With r²SCAN, we obtain for Eu5V3O7S6 (Pmmn) a PDOS(EF) of europium 5d orbitals per eV per atom of Eu of 0.041, a PDOS(EF) of europium 4f orbitals per eV per atom of Eu of 2.88, a PDOS(EF) of vanadium 3d orbitals per eV per atom of V of 0.48, a PDOS(EF) of oxygen 2p orbitals per eV per atom of O of 0.11 and a PDOS(EF) of sulfur 3p orbitals per eV per atom of S of 0.27.

Calculations on Cd-site Co (Co_Cd) in tetragonal cadmium silicon phosphide (I-42d, #122) with r2SCAN with HSE06 band edges yield an unpaired-electron count n_unp at a net charge of 0 of 3 and an unpaired-electron count n_unp at a net charge of -1 of 2.

With HSE06, we obtain for fluorine at an interfacial interstitial position in the PtSi(110)/Si(111) contact (1.3×10¹⁴ cm⁻²) (remark: another sort of site lies lower; a nearly equal site gives another shift; an idealized interface; the same calculation in r2SCAN failed its lab check) a segregation energy from bulk Si of -1.68 eV, an E(solute at interface) − E(solute in bulk PtSi) of -2.97 eV, a dopant energy difference (PtSi interior minus Si interior) of 1.29 eV and a change in electron barrier height upon doping of 0.03 eV.

Calculations on tetragonal manganese disilicide (I4/mmm, #139) with PBEsol+DMFT at 600 K with a fixed double counting yield a minimum of the magnetic-ion character at the VBM and at the CBM (DMFT, 0 if gapless or if the gap is set by a wide band) of 0.00 % and an average long-lived magnetic moment of the Mn atoms from DMFT of 0.87 μ_B.

Calculations on tetragonal barium vanadium nickel arsenide BaVNiAs2 (I-4m2, #119) (at the lattice parameters of BaVNiP2) with r²SCAN yield a magnetic moment per atom of 0.23 μ_B/atom.

With r2SCAN with spin–orbit coupling, we obtain for monoclinic Ra2HIO6 (Cm, #8) a spin-splitting energy ΔE (VB) of 0.00 meV, a spin splitting of the conduction band of 1 meV and a spin-splitting coefficient α for conduction electrons of 0.06 eV Å.

Calculations on rhombohedral lead tin bromide Pb2SnBr6 (R-3m, #166) (external pressure of 4 GPa) with HSE06 yield a calculated smallest direct gap of 2.637 eV.

With HSE06, we obtain for a random alloy of As2S0.312Se2.688 (P21/c) an Ec(k ≈ (0.23, 0.31, −0.28)) − E_VBM of 2.10 eV and a band gap to the lowest conduction state at the zone centre (Γ) of 2.10 eV.

With HSE06, we obtain for tetragonal intermetallic W5Cr (P4/mmm, #123) a lowest zone-centre optic mode frequency (negative when imaginary) of 91.75 cm⁻¹.

Calculations on monoclinic intermetallic MnPd3Ag (P21/m, #11) with r²SCAN yield a highest spin moment in any atom-centred sphere of 4.24 μ_B.

With r2SCAN+U, we obtain for tetragonal strontium chromium tantalum oxide Sr2CrTaO6 (I4/m, #87) an effective hole mass parallel to the ab plane of 2.1 mₑ.

Calculations on tetragonal intermetallic V4Mo3Sn (P4/mmm, #123) with r²SCAN yield a plasma energy of 2.95 eV, an rms Fermi velocity ⟨v_F²⟩^(1/2) of 3.18 ×10⁵ m/s, a bulk resistivity × electron mean free path of 19.8 ×10⁻¹⁶ Ω m², a lowest free-carrier plasma energy of 2.62 eV, a maximum plasma frequency of 3.51 eV and a best-axis ρλ of 14.5 ×10⁻¹⁶ Ω m².

Calculations on rhombohedral rubidium zinc fluoride Rb4ZnF6 (R-3c, #167) with r²SCAN yield a conduction-band density-of-states effective mass of 0.51 mₑ, a CB effective density of states at room temperature of 9.1e+18 cm⁻³, a gap to the next-higher conduction band of 1.63 eV, an effective mass of a hole (m*h) of 46 mₑ, a hole DOS mass mdh of 30 mₑ and an effective valence band density of states (300 K) of 4.2e+21 cm⁻³.

With r2SCAN with spin–orbit coupling, we obtain for holes in Ba2Sn (Pnma) (remark: The undoped crystal's own electrons and holes change the coefficient by 10 μV/K or more up to 10¹⁹ per cm³ at 600 K and up to 10²⁰ at 900 K, and the second set's often at heavier doping and lower temperature too. Those values, of which some even have their sign reversed, hang on the gap, and on giving electrons and holes the same relaxation time. r2SCAN usually makes a gap too narrow. HSE06 gives these bands a gap of 0.38 eV) a (PF/τ)_max (300 K, abs(S) ≥ 100 μV/K) of 3.7 ×10¹⁰ W/(m K² s).

Calculations on perovskite SmRhO3 with r²SCAN yield an energy separation ΔE to the next valence band of 0.15 eV.

With r2SCAN shifted to the HSE06 gap, we obtain for Na2FeGeS4 (I-4) a RI (long-wavelength limit) of 2.09, a high-frequency dielectric constant of 4.39, an optical constant n at 589 nm of 2.22, a birefringence Δn at long wavelengths of 0.059, a birefringence at 589 nm of 0.063 and an Abbe number (νd) of 7.7.